DFT results

Calculations on NO₃Br in #19 with r2SCAN+D4 yield a volume of 15.7 Å³/atom.
Calculations on rock-salt CaSe (at 3 GPa) with DFT (PBEsol) yield a calculated band gap of 1.73 eV. Experiment gives CaSe (NaCl type, Fm-3m) at ambient pressure a band gap of 3.85 eV (single crystal, 2 K, indirect, X conduction band to Γ valence band).
With PET-OMAD-S (machine-learned potential), we obtain for intermetallic SrPd in #63 a volume of 26.2 Å³/atom.
Calculations on YOBr in #129 with G0W0 from r2SCAN yield a calculated excess of the least direct gap over the band gap by G0W0, before the exciton of 0.00 eV.
Calculations on barium cadmium aluminum silicide (Ba₃CdAl₂Si₃) in #189 with r2SCAN meta-GGA yield a volume of 28.7 Å³/atom.
With HSE06@PBE, we obtain for ZnCdTe2 in P-4m2 a calculated band gap of 1.72 eV.
Calculations on lithium lead fluoride (Li₂PbF₆) in #162 (element: Pb) with r2SCAN, harmonic yield a lowest optical phonon at Γ (negative if imaginary) by r2SCAN of 136 cm⁻¹, a highest phonon at Γ without the LO shift by r2SCAN of 516 cm⁻¹, a lowest phonon among the waves that double the cell (negative if imaginary) by r2SCAN of 61 cm⁻¹, a most imaginary phonon (negative, or 0 if there is none) by r2SCAN of 0 cm⁻¹, a top of the phonon spectrum by r2SCAN of 573 cm⁻¹ and a mean phonon frequency by r2SCAN of 285 cm⁻¹.
Calculations on scandium indium aluminum nitride (Sc₃InAlN₅) in #160 with MACE-MPA-0+D3(BJ) (machine-learned potential) yield a bulk modulus of 214 GPa.
With r2SCAN meta-GGA, we obtain for Li3MgOsO5 in C2/c a density of 5.88 g/cm³, an energy above competing phases of -3 meV/atom and a cohesive energy of 4.91 eV/atom.
With GFN1-xTB (tight binding), we obtain for SiGeC2 in P4/mmm a volume of 9.9 Å³/atom.
Calculations on barium europium hafnium oxide (BaEu₂HfO₆) in #12 with r2SCAN meta-GGA yield a density of 6.22 g/cm³, an energy above competing phases of 196 meV/atom and a cohesive energy of 6.18 eV/atom.
With LAK, we obtain for Mg2Si in Fm-3m (+3% uniaxial strain along [001]) an energy relative to the unstrained cell of 7.297 meV/atom and a uniaxial stress, positive in tension of 3.698 GPa.